We ran PBE+U on GdRe₄P₁₂ (Im3̄) and found that its unit cell volume (34 atoms) is 555.9 Å³. When Ta₃VO₁₀ (Amm2) is calculated with PET-OMAD-S (machine-learned potential), the unit cell volume (Z = 2) is 456.6 Å³. When NdFe₂Si₂ (I4/mmm) is calculated with DFT (PBEsol), the unit cell volume is 148.4 Å³ and the number of formula units Z is 2. When GeSiO4 (P21) is calculated with DFT (PBEsol), the unit cell volume is 186.0 Å³ and the number of formula units Z is 2. When Cu2InSe2S (C2/m) is calculated with hybrid DFT (HSE06), the unit cell volume is 2139 Å³ and the number of formula units Z is 16. When La2Cu2S5 (P42/m) is calculated with BEEF-vdW, the unit cell volume is 408.7 Å³ and the number of atoms in the cell is 18. When In₆PBi₂Sb₃ (Cm) is calculated with DFT (PBEsol), the unit cell volume is 815.3 Å³ and the number of formula units Z is 2. When CdZn₄SeTe₄ (R3m) is calculated with PET-MAD-S 1.6 (machine-learned potential), the unit cell volume (hexagonal axes) is 857.4 Å³ and the number of formula units Z is 3. When PtNi₂Co₃ (P4/mmm) is calculated with BEEF-vdW, the unit cell volume is 72.23 Å³ and the number of formula units Z is 1. We ran DFT (PBE) on lithium aluminate (R3m) and found that its unit cell volume (hexagonal axes, Z = 9) is 300.2 Å³. When Bi4Se3 (R-3m) is calculated with GFN1-xTB (tight binding), the unit cell volume (hexagonal axes, 21 atoms) is 576.3 Å³. When Mg₂Pd₂Ag₃Au₉ (C2) is calculated with DFT (PBEsol), the unit cell volume is 528.7 Å³, the number of formula units Z is 2 and the volume per atom is 16.52 Å³. We ran DFT (PBEsol) on Ge₃Si₅C₈ (P3m1) and found that its unit cell volume is 174.5 Å³ and its number of formula units Z is 1. We ran hybrid DFT (HSE06) on MgCd2Se2S (Cmc21) and found that its unit cell volume (24 atoms) is 643.2 Å³. We ran DFT (PBEsol) on Nb2WMo (Fm-3m) and found that its unit cell volume (16 atoms) is 262.2 Å³. We ran DFT (PBE) on Ga₄AlAs₅ (Cm) and found that its unit cell volume is 474.6 Å³, its number of atoms in the cell is 20 and its volume per atom is 23.73 Å³.